| Compound | Space group | System | Functional | Remark | Calculated band gap by G0W0 [eV] | lab value |
|---|---|---|---|---|---|---|
| SbSe2 | C2/m | atoms: as cut | G0W0@r2SCAN | - | 1.02 | - |
| tetragonal Ba2AgScO4 | P4/mmm | - | G0W0@r2SCAN | - | 3.38 | - |
| Tb(SeO3)Br | Pnma | - | G0W0@r2SCAN | 4f levels left out | 6.90 | - |
| monoclinic zinc molybdenum oxide | P2/c | - | G0W0@r2SCAN | - | 3.62 | band gap 3.22 eV (wolframite) |
| orthorhombic yttrium monoaluminate | Pnma | - | G0W0@r2SCAN | - | 8.37 | - |